DFT results

DFT-r2SCAN predicts that MnInAlS4 in I-4, no. 82 has a volume of the conventional unit cell (14 atoms) of 324.8 Å³.
DFT-PBEsol gives TiFePd2 in I4/mmm a volume of the unit cell (Z = 2) of 110.9 Å³ and a volume per atom of 13.86 Å³.
r2SCAN+rVV10 predicts that Y2ZrGeTe6 in P2, no. 3 has a unit cell volume (80 atoms) of 2614 Å³ and a volume per atom of 32.67 Å³.
SOGGA gives YTiIr2Al in I-4m2, no. 119 a cell volume V (10 atoms) of 179.5 Å³ and a volume per atom of 17.95 Å³.
DFT-PBE predicts that Pd3RuGe2Si2 in Pm, no. 6 has a unit cell volume of 122.7 Å³ and a number of formula units Z of 1.
DFT-r2SCAN gives Ni6Au2Sn4BiSb in P1, no. 1 a unit-cell volume of 247.0 Å³ and a number of formula units Z of 1.
DFT-PBEsol predicts that W2Rh2CuAl3 in P4mm, no. 99 has a cell volume V (8 atoms) of 113.9 Å³.
DFT-PBEsol gives ScHfZr3 in Cm, no. 8 a unit cell volume of 221.3 Å³, a number of atoms in the cell of 10 and a volume per atom of 22.13 Å³.
PET-MAD-S 1.6 (machine-learned potential) gives Ca3Y3AsP2S3 in Cm a volume of the conventional unit cell of 571.3 Å³ and a number of formula units Z of 2.
DFT-r2SCAN gives ScAlGe in Cmcm, no. 63 a unit-cell volume (Z = 4) of 214.4 Å³ and a volume per atom of 17.87 Å³.
OFR2 predicts that Sc2GeSe in P3m1 has a conventional cell volume of 164.7 Å³, a number of atoms in the cell of 8 and a volume per atom of 20.58 Å³.
DFT-r2SCAN gives Cs2LaNp3O12 in R-3m a cell volume (hexagonal axes, 54 atoms) of 1042 Å³.
SevenNet-l3i5 (machine-learned potential) gives CdZrNi2 in P4/mmm, no. 123 a conventional cell volume of 64.43 Å³, a number of formula units Z of 1 and a volume per atom of 16.11 Å³.
DFT (LDA) predicts that HfTi3Zn4 in I4/mmm, no. 139 has a unit cell volume of 239.8 Å³, a number of atoms in the cell of 16 and a volume per atom of 14.99 Å³.
vdW-DF-cx predicts that GaSb3Se2Te4 in Cm, no. 8 has a unit cell volume (Z = 2) of 596.5 Å³.
DFT-r2SCAN predicts that FeB in I41/amd has a unit cell volume (Z = 8) of 130.6 Å³.